Calculated properties

| formula | space group | method | remark | PBEsol Wiedemann-Franz electronic thermal conductivity κ_el at 300 K [W/m·K] | ratio of bulk to shear moduli (K/G) | longitudinal elastic wave velocity (v_l) [km/s] | speed of sound (transverse waves) [km/s] | Debye sound velocity v_D [km/s] | Debye temperature [K] | minimum lattice thermal conductivity κ_min [W/m·K] |
|---|---|---|---|---|---|---|---|---|---|---|
| hexagonal Al3RuSn2Y3 | P-62m, No. 189 | DFT-r2SCAN | metallic, and in good metals electrons carry most of the heat | 11 | 1.47 | 5.22 | 3.12 | 3.45 | 367 | 0.81 |